First-principles data

| Formula | Symmetry | System | Method | Remark | Result |
|---|---|---|---|---|---|
| CoPd4 | I4/mmm, No. 139 | - | r2SCAN | - | formation energy -0.02 eV/atom |
| Ca2CrTiO6 | P2_1/c, No. 14 | - | r2SCAN with spin–orbit coupling | - | spin magnetisation 0.22 T |
| Rb2K3TlCd2Ga2Se8 | P2_1, No. 4 | temperature: 300 | Boltzmann equation in r2SCAN | - | mean lattice thermal conductivity at 300 K by the Boltzmann equation in r2SCAN 0.27 W/(m K); lattice thermal conductivity in its worst direction at 300 K by the Boltzmann equation in r2SCAN 0.22 W/(m K); ratio of the best direction's lattice thermal conductivity to the worst's at 300 K by the Boltzmann equation in r2SCAN 1.67; mean width of the phonons, as a share of their frequency, at 300 K by the Boltzmann equation in r2SCAN 6.43 %; share of the lattice thermal conductivity that is tunnelling between modes at 300 K by the Boltzmann equation in r2SCAN 55.23 % |
| BaAgSeF | P4/nmm, No. 129 | La_Ba center, in the growth that favours it most | r2SCAN with HSE06 band edges | further charges may be stable | formation energy with Fermi level at valence band top (charge +1) -0.77 eV |
| Sr4Te3Se | P2/c, No. 13 | - | r2SCAN+rVV10 | - | electron mass (at 4° from [101]) 0.36 m_e; electron mass (across that direction) 0.37 m_e |
| SrAm2Se4 | I-42d, No. 122 | - | r2SCAN+rVV10 | - | magnetisation 0.79 T; spin polarisation at Fermi level 100 % |
| CrPa2O7 | R-3m, No. 166 | - | r2SCAN | - | nearest neighbours (Cr–O) 1.93 Å; nearest neighbours (Pa–O) 2.09 Å |
| Ni3NbO6 | P2/c, No. 13 | - | r2SCAN+U | the magnetic order is undecided | magnetic moment 0.10 μB/atom |
| Ba2CaPd3Sb4 | P-4m2, No. 115 | - | r2SCAN+rVV10 | - | permittivity at 633 nm (ε1) 2.3; permittivity at 633 nm (ε2) 6.7 |
| YAl3O6 | R3, No. 146 | +2.25% uniaxial strain along [0001] | PBEsol | - | calculated smallest direct gap 5.152 eV |
| GeNbO | C2/m, No. 12 | - | r2SCAN | - | magnetic moment 0.00 μB/atom |
| P63/mmc Sr(0001) on R-3m PtCoO2(0001) | - | - | r2SCAN+rVV10 | - | work of separation 4.62 J/m²; shortest distance across 2.23 Å; contact potential -5.10 eV |
| LiNbSiO5 | Pnma | - | r2SCAN | - | calculated band gap 4.15 eV |
| Mg3AuZn2 | P4/mmm | - | r2SCAN | - | resistivity times mean free path along worst axis 11.2 ×10⁻¹⁶ Ω m² |
| YPd2Si | P6_3/mmc, No. 194 | (10-10) face, 3.7 Å film | PBEsol | - | surface energy 1.90 J/m2 |
| C6H4KN3O3S | P2_12_12_1, No. 19 | - | HSE06 | - | calculated least direct gap 4.54 eV; calculated band gap with spin-orbit coupling 4.42 eV |
| Rb3ScU2Se6 | C2/m, No. 12 | - | r2SCAN+rVV10 | - | electron effective mass 0.34 m_e |
| Yb3Ni | Pnma, No. 62 | - | r2SCAN | - | mean Bader charge (Yb) 0.71 e; mean Bader charge (Ni) -2.12 e |
| Sb2SiTe4 | R-3m | - | r2SCAN+rVV10 | - | bulk over shear modulus 1.35; longitudinal sound speed 3.31 km/s; transverse sound speed 2.02 km/s; mean sound speed 2.24 km/s; Debye temperature 213 K; minimum lattice thermal conductivity 0.42 W/(m K) |
| α-calcium silicon nitride | - | Li_Ca center, site 8c at 0.24 0.51 0.57, in the growth that favours it most | r2SCAN with HSE06 band edges | further charges may be stable | formation energy with Fermi level at valence band top (charge 0) 1.60 eV; formation energy with Fermi level at valence band top (charge -1) 2.15 eV |
| RbPd4S2 | Cmmm, No. 65 | - | r2SCAN | - | density 6.89 g/cm³; energy above competing phases 36 meV/atom; cohesive energy 3.81 eV/atom; states at Fermi level 0.83 per eV per atom |
| Mn2Rh3Pt4 | C2/m, No. 12 | - | r2SCAN | - | mean Bader charge (Mn) 1.03 e; mean Bader charge (Rh) -0.05 e; mean Bader charge (Pt) -0.48 e |
| Bi4Se3S3 | Pmc2_1, No. 26 | N_Se center, site 2a at 0 0.05 0.71 | r2SCAN+rVV10 with HSE06 band edges | further charges may be stable | transition level above valence band (+3/-1) 0.40 eV; transition level below conduction band (+3/-1) 1.29 eV |
| RhPd2In4 | I4/mmm | - | r2SCAN | - | field gradient Vzz (In) 14.1 ×10²¹ V/m²; field gradient's asymmetry (In) 0.44; quadrupole coupling size (In) 263 MHz; highest NQR line (In) 43.1 MHz |
| Cd2HgZnS4 | I-4, No. 82 | V_Hg^0 center, 32-atom cell, from the pure elements | r2SCAN | - | formation energy 3.23 eV |
| CuHgInTe3 | Cm, No. 8 | - | r2SCAN+rVV10 | - | states at the Fermi level 0.002 per eV per atom |
| TaNb3Pt2Si4 | Cm, No. 8 | - | HSE06 | - | formation energy -0.84 eV/atom |
| La3Si6N11 | P4bm, No. 100 | (1 1 1) face, top layer 2 N, then 2 Si, from the bulk band edges | r2SCAN | - | surface ionization energy 5.84 eV |
| Y3Mg3PdZn2 | P-62m, No. 189 | - | r2SCAN | - | interband ε2 (3 eV) 7.7; interband ε2 (5 eV) 7.0 |
| C16H14K2N6O5 | C2, No. 5 | - | r2SCAN+rVV10 | - | bulk over shear modulus 3.00; longitudinal sound speed 3.69 km/s; transverse sound speed 1.77 km/s; mean sound speed 1.99 km/s; Debye temperature 272 K; minimum lattice thermal conductivity 0.85 W/(m K) |
| S (sulfur) | Cmcm, No. 63 | at 4 GPa | HSE06+D3 | - | lowest optical phonon at the zone centre (negative if imaginary) 13.28 cm⁻¹ |
| Ti4RuPt | P4/mmm, No. 123 | - | r2SCAN | - | calculated band gap 0.00 eV |